Simulation summary

Task: estimate the derived from AMSET without the carriers' screening of phonons (r2SCAN's bands fitted to HSE06's, with spin-orbit coupling), and from the phonons' Boltzmann equation (r2SCAN+rVV10) result for Mg3Te2Se [Cc].
Answer: peak figure of merit with electrons at 600 K for the lattice scaled from 300 K 0.072